1. NpAu2Si2 (I4/mmm): r²SCAN energy above hull 0.0 meV/atom, cohesive energy 4.63 eV/atom, states at Fermi level 0.26 per eV per atom, unenhanced Sommerfeld coefficient 3.00 mJ/(mol K²), density 12.13 g/cm³, formation energy with spin-orbit coupling -0.517 eV/atom
2. LaNi4Zn (Cmmm): r²SCAN energy above hull 0.0 meV/atom, cohesive energy 4.31 eV/atom, states at Fermi level 0.64 per eV per atom, unenhanced Sommerfeld coefficient 9.06 mJ/(mol K²), density 8.39 g/cm³
3. K2IrS2 (Immm): r²SCAN energy above hull 64 meV/atom, cohesive energy 3.86 eV/atom, states at Fermi level 0.46 per eV per atom, unenhanced Sommerfeld coefficient 5.45 mJ/(mol K²), density 4.62 g/cm³, formation energy with spin-orbit coupling -0.910 eV/atom
4. Sn2Se3 (R-3c): r²SCAN+rVV10 energy above hull 130 meV/atom, cohesive energy 3.33 eV/atom, states at Fermi level 0.56 per eV per atom, unenhanced Sommerfeld coefficient 6.55 mJ/(mol K²), density 5.76 g/cm³, formation energy with spin-orbit coupling -0.321 eV/atom